formula; symmetry; theory; wavelength of the reflectance dip [nm]; R at the reflectance dip [%]
Au2CuAl; P4/mmm; DFT (r2SCAN); 480; 53
La6CBi2; Fm-3m; r2SCAN+rVV10; 540; 28
Li2Ca3N6; Pmma; DFT (r2SCAN); 470; 30
Y3Ga2Al7; Cmmm; DFT (r2SCAN); 580; 56